Formula & Space group & Functional & Result \\
\hline
Bi2O3 & P-4 & r²SCAN+D4 & volume of the unit cell 1372 Å³; number of atoms in the cell 80; volume per atom 17.15 Å³ \\
Ga$_{3}$AsS$_{3}$ & Pmm2 & r²SCAN & volume of the unit cell 158.0 Å³; number of atoms in the cell 7 \\
Li$_{5}$MgSn$_{2}$ & I$\bar{4}$2d & r²SCAN & volume of the unit cell 593.9 Å³; number of atoms in the cell 32; volume per atom 18.56 Å³ \\
Rb$_{3}$Mn$_{2}$Cl$_{9}$ & C2/c & r²SCAN+U+rVV10 & volume of the unit cell (Z = 4) 1468 Å³ \\